crystal & symmetry & method & remark & result \\
\hline
cubic Ba$_2$PrSbO$_6$ & #225 & PBEsol & another spin order may be lower & net moment 2.0 μB/formula unit \\
monoclinic VHfSSe$_3$ & #6 & LDA & another spin order may be lower & total spin moment 1.03 μB/formula unit \\
H12B3P2N & Amm2 & r2SCAN+rVV10 & - & net moment per formula unit 0.00 μB \\
tetragonal MnAu$_2$I$_4$ & #121 & r2SCAN+U+rVV10 & - & total magnetization per formula unit 0.00 μB \\
monoclinic CoFBr & #11 & LDA & another spin order may be lower & total spin moment 3.0 μB per formula unit \\
Cu3Te4Cl3 & C2221 & r2SCAN+rVV10 & - & total spin moment 0.00 μB per formula unit \\
rhombohedral Ba$_2$PdSi & #160 & r2SCAN+rVV10 & - & total magnetization per formula unit 0.00 μB \\
cubic Laves phase ScAl$_2$ & - & PBE & - & net moment 0.00 μB/formula unit \\
cubic La$_3$Cu$_3$Sb$_4$ & #220 & r2SCAN & - & total magnetic moment per formula unit 0.00 μB \\
orthorhombic VO$_2$ (vanadium dioxide) & #63 & WC & other calculations of this phase find no net moment & net magnetic moment 1.00 μB per formula unit \\
tetragonal Y$_2$NpO$_6$ & #136 & r2SCAN+U & - & total magnetic moment 0.00 μB/formula unit \\
trigonal SrGdAu$_2$Ga$_2$ & #164 & PBEsol & another spin order may be lower & total magnetization 7.18 μB per formula unit \\
tetragonal ZrFe$_5$Ge & #129 & r2SCAN & the magnetic order is undecided & total magnetization 13.20 μB per formula unit \\
Na4Ni3MnO8 & C2/m & r2SCAN+U & - & net magnetic moment 3.00 μB/formula unit \\
monoclinic VSn$_3$SSe$_7$ & #6 & HSE06+D3(BJ) & another spin order may be lower & total magnetic moment per formula unit 1.00 μB \\
tetragonal TiP (titanium phosphide) & #109 & vdW-DF-C09 & - & magnetic moment 0.33 μB/formula unit \\